First-principles data

DFT (r2SCAN) gives Hf₂ZrPdCu₂Al₃ (Amm2, no. 38) a V_zz at the Hf nucleus of -18.9 ×10²¹ V/m², a Hf-site field-gradient asymmetry parameter of 0.31, an absolute value of eQV_zz/h at the hafnium nucleus of 1540 MHz, a highest ν_NQR(Hf) of 327 MHz, a V_zz at the Zr nucleus of -7.71 ×10²¹ V/m² and a Zr-site field-gradient asymmetry parameter of 0.44.
r2SCAN+SOC predicts that TaFe₃ (Fm3̄m, no. 225) has a tantalum orbital moment m_orb for S ∥ a of -0.020 Bohr magnetons.